r²SCAN gives ordered MgIn0.5Al0.5 in Pmmm, no. 47 a g(EF) of 0.36 per eV per atom.
r²SCAN gives FeNiPt in Amm2, no. 38 a g(EF) of 0.59 per eV per atom.
r²SCAN predicts that EuRu4Sb12 in Im-3, no. 204 has a g(EF) of 0.57 per eV per atom.
r²SCAN predicts that TiNb2Ir in P4_2/mmc, no. 131 has a g(EF) of 0.55 per eV per atom.